{"compound": "NbOBr2", "space_group": "C2", "system": "at 600 K", "method": "r²SCAN+rVV10", "median velocity of phonons carrying heat along the best-conducting direction [km/s]": 5.3, "median lifetime of heat-carrying phonons along the direction of highest thermal conductivity [ps]": 0.86}
{"compound": "Cu2HgSnS2Se2", "space_group": "Fmm2", "method": "PET-OMAD-S (machine-learned potential)", "Hill-averaged shear modulus GH [GPa]": 20.46, "E_Hill [GPa]": 55.53, "polycrystalline Poisson's ratio ν (Hill average)": 0.357, "aggregate compressional wave velocity VP [km/s]": 3.855, "aggregate shear-wave velocity VS [km/s]": 1.817, "Debye temperature (elastic) [K]": 216.0}
{"compound": "Sc-Mg-Al compound ScMgAl", "space_group": "Imma", "method": "HSE", "B0 [GPa]": 68}
{"compound": "La-Co-Ni compound La₂CoNi", "space_group": "Amm2", "method": "r²SCAN", "ρλ along the worst axis [×10⁻¹⁶ Ω m²]": 75.5}